* CrSiSe2F [P4/mmm]: DFT (r2SCAN) (remark: metallic, and in good metals electrons carry most of the heat) ratio of bulk modulus to shear modulus 1.77, longitudinal speed of sound 5.28 km/s, transverse sound velocity 3.00 km/s, mean sound velocity v_m 3.33 km/s, Debye temperature T_D 381 K, minimum phonon thermal conductivity 0.93 W/mK
* Ca2AuGa3 [Pmm2, #25]: DFT (r2SCAN) (remark: metallic, and in good metals electrons carry most of the heat) ratio of bulk modulus to shear modulus 1.52, longitudinal speed of sound 4.08 km/s, transverse sound velocity 2.42 km/s, mean sound velocity v_m 2.68 km/s, Debye temperature T_D 285 K, minimum phonon thermal conductivity 0.63 W/mK
* Cu2CdGeTeS3 [Cm, #8]: DFT (r2SCAN) ratio of bulk modulus to shear modulus 2.54, longitudinal speed of sound 4.52 km/s, transverse sound velocity 2.30 km/s, mean sound velocity v_m 2.57 km/s, Debye temperature T_D 274 K, minimum phonon thermal conductivity 0.65 W/mK
* LaAl3(BO3)4 [R32, #155]: DFT (r2SCAN) ratio of bulk modulus to shear modulus 2.29, longitudinal speed of sound 8.74 km/s, transverse sound velocity 4.60 km/s, mean sound velocity v_m 5.14 km/s, Debye temperature T_D 727 K, minimum phonon thermal conductivity 2.3 W/mK
* WFe4Ir [F-43m]: DFT (r2SCAN) (remark: metallic, and in good metals electrons carry most of the heat) ratio of bulk modulus to shear modulus 2.13, longitudinal speed of sound 5.30 km/s, transverse sound velocity 2.85 km/s, mean sound velocity v_m 3.18 km/s, Debye temperature T_D 408 K, minimum phonon thermal conductivity 1.1 W/mK
* CaAlF6 [Fm-3m, #225]: DFT (r2SCAN) (remark: metallic, and in good metals electrons carry most of the heat) ratio of bulk modulus to shear modulus 3.32, longitudinal speed of sound 6.18 km/s, transverse sound velocity 2.87 km/s, mean sound velocity v_m 3.23 km/s, Debye temperature T_D 378 K, minimum phonon thermal conductivity 1.0 W/mK
* HfTiNi4 [F-43m]: DFT (r2SCAN) (remark: metallic, and in good metals electrons carry most of the heat) ratio of bulk modulus to shear modulus 2.39, longitudinal speed of sound 5.56 km/s, transverse sound velocity 2.88 km/s, mean sound velocity v_m 3.22 km/s, Debye temperature T_D 410 K, minimum phonon thermal conductivity 1.1 W/mK
* LuPt [Pnma, #62]: DFT (r2SCAN) (remark: metallic, and in good metals electrons carry most of the heat) ratio of bulk modulus to shear modulus 3.22, longitudinal speed of sound 3.40 km/s, transverse sound velocity 1.59 km/s, mean sound velocity v_m 1.79 km/s, Debye temperature T_D 194 K, minimum phonon thermal conductivity 0.49 W/mK
* ordered Sr0.5Ca0.5Ni2 [F-43m, #216]: DFT (r2SCAN) (remark: metallic, and in good metals electrons carry most of the heat) ratio of bulk modulus to shear modulus 2.43, longitudinal speed of sound 4.70 km/s, transverse sound velocity 2.43 km/s, mean sound velocity v_m 2.72 km/s, Debye temperature T_D 322 K, minimum phonon thermal conductivity 0.84 W/mK
* ZnNiSnF6 [P312]: r²SCAN+U ratio of bulk modulus to shear modulus 3.35, longitudinal speed of sound 4.82 km/s, transverse sound velocity 2.23 km/s, mean sound velocity v_m 2.51 km/s, Debye temperature T_D 311 K, minimum phonon thermal conductivity 0.89 W/mK
* MnFeGe [Pnma, #62]: DFT (r2SCAN) (remark: metallic, and in good metals electrons carry most of the heat) ratio of bulk modulus to shear modulus 2.17, transverse sound velocity 2.90 km/s, mean sound velocity v_m 3.24 km/s, Debye temperature T_D 406 K, minimum phonon thermal conductivity 1.1 W/mK
* Sc4In5Ga2 [P2/m, #10]: DFT (r2SCAN) (remark: metallic, and in good metals electrons carry most of the heat) ratio of bulk modulus to shear modulus 1.96, longitudinal speed of sound 4.42 km/s, transverse sound velocity 2.43 km/s, mean sound velocity v_m 2.71 km/s, Debye temperature T_D 291 K, minimum phonon thermal conductivity 0.67 W/mK
* Ag4SbS5 [I4/m, #87]: DFT (r2SCAN) (remark: metallic, and in good metals electrons carry most of the heat) ratio of bulk modulus to shear modulus 3.01, longitudinal speed of sound 4.13 km/s, transverse sound velocity 1.98 km/s, mean sound velocity v_m 2.23 km/s, Debye temperature T_D 247 K, minimum phonon thermal conductivity 0.63 W/mK
* Ba12RhAu6 [R-3, #148]: DFT (r2SCAN) (remark: metallic, and in good metals electrons carry most of the heat) ratio of bulk modulus to shear modulus 2.56, longitudinal speed of sound 2.29 km/s, transverse sound velocity 1.16 km/s, mean sound velocity v_m 1.30 km/s, Debye temperature T_D 111 K, minimum phonon thermal conductivity 0.21 W/mK
* TiNi5Ga2 [I4/mmm, #139]: DFT (r2SCAN) (remark: metallic, and in good metals electrons carry most of the heat) ratio of bulk modulus to shear modulus 2.23, longitudinal speed of sound 6.01 km/s, transverse sound velocity 3.18 km/s, mean sound velocity v_m 3.56 km/s, Debye temperature T_D 467 K, minimum phonon thermal conductivity 1.3 W/mK
* SrMgGa3 [I-4m2]: DFT (r2SCAN) (remark: metallic, and in good metals electrons carry most of the heat) ratio of bulk modulus to shear modulus 1.26, longitudinal speed of sound 4.69 km/s, transverse sound velocity 2.91 km/s, mean sound velocity v_m 3.21 km/s, Debye temperature T_D 341 K, minimum phonon thermal conductivity 0.75 W/mK